Within r2SCAN meta-GGA, AuLa₂Ge₂ (#12) is found to have a conventional cell volume of 506.2 Å³ and a number of formula units Z of 4.
C₂₈H₃₀N₄O₄ (#2) was studied in r2SCAN+rVV10, where its volume of the conventional unit cell (66 atoms) equals 580.8 Å³ and its volume per atom equals 8.800 Å³.
Within HSE06 hybrid DFT, MgAgAs-type PtTiGe is found to have a cell volume (Z = 4) of 208.5 Å³.
PaAcO₄ (#166) was studied in r2SCAN+rVV10, where its volume of the conventional unit cell (hexagonal axes, Z = 3) equals 266.0 Å³.
Within r2SCAN meta-GGA, strontium hexafluorozirconate (#67) is found to have a unit cell volume (32 atoms) of 440.6 Å³.
Within DFT (PBEsol), InAu₂ (#194) is found to have a unit-cell volume of 111.7 Å³ and a number of formula units Z of 2.
ordered Sn₀.₅Ge₀.₅Se₀.₂₅Te₀.₇₅ (#6) was studied in rev-vdW-DF2, where its volume of the unit cell (8 atoms) equals 232.7 Å³.
Within PET-OMat-S (machine-learned potential), CsCl-type CdTm (#221) is found to have a unit cell volume (Z = 1) of 50.60 Å³ and a volume per atom of 25.30 Å³.
Y3SiTe2 (Immm) was studied in r2SCAN+rVV10, where its unit cell volume (Z = 2) equals 333.2 Å³.
Within r2SCAN meta-GGA, ZnTi₂B₂ (#65) is found to have a cell volume (Z = 2) of 111.3 Å³.
Within MACE-MPA-0 (machine-learned potential), ZrSiC2 (P63mc) is found to have a unit cell volume of 106.6 Å³ and a number of formula units Z of 2.
PtRuP₆ (#201) was studied in r2SCAN+rVV10, where its unit-cell volume equals 521.3 Å³ and its number of atoms in the cell equals 32.
Within r2SCAN meta-GGA, RhAsSe (#198) is found to have a unit cell volume (12 atoms) of 212.7 Å³.
Within DFT (PBEsol), BeZn4Te5 (Cm) is found to have a volume of the conventional unit cell of 535.8 Å³, a number of atoms in the cell of 20 and a volume per atom of 26.79 Å³.
Within DFT (PBEsol), Sc3AlN4 (Pm-3m) is found to have a cell volume of 84.53 Å³ and a number of formula units Z of 1.
Within r2SCAN meta-GGA, MoV₄O₁₃ (#1) is found to have a cell volume V (36 atoms) of 465.8 Å³.